formula & space group & theory & unit cell volume [Å³] & number of formula units Z \\
\hline
YIrP2 & I-4m2 & DFT (PBEsol) & 141.8 & 2 \\